{"formula": "Zn2Cd3S2Te3", "sg": "Imm2", "xc": "r2SCAN", "volume of the unit cell [Å³]": 566.5, "number of formula units Z": 2}
{"formula": "Co2O6Sb", "sg": "P-31m", "xc": "r²SCAN+U", "volume of the unit cell (Z = 1) [Å³]": 85.05}